zinc-blende CaTe was studied in DFT-PBE, where its unit cell volume (8 atoms) equals 354.7 Å³.
Within DFT-r2SCAN, ScCuSb2 in P4/nmm, no. 129 is found to have a unit cell volume of 167.8 Å³ and a number of formula units Z of 2.
Within DFT (LDA), Fe3SnS2 in P63/mmc is found to have a unit cell volume of 193.2 Å³ and a number of formula units Z of 2.
AuSn2In in P4/mmm, no. 123 was studied in DFT-PBEsol, where its unit cell volume (Z = 1) equals 93.07 Å³ and its volume per atom equals 23.27 Å³.
Within DFT-PBE, CoPdB in Fdd2, no. 43 is found to have a unit cell volume of 518.9 Å³, a number of formula units Z of 16 and a volume per atom of 10.81 Å³.
cubic GeTe in Fm-3m, no. 225 was studied in DFT (LDA), where its unit cell volume equals 203.2 Å³ and its number of atoms in the cell equals 8.
KNa3Ra2 in P63/mmc was studied in DFT-r2SCAN, where its unit cell volume equals 669.6 Å³ and its number of atoms in the cell equals 12.
Within PET-OMAD-S (machine-learned potential), In4Sb3P in P-43m, no. 215 is found to have a unit cell volume of 256.5 Å³ and a number of formula units Z of 1.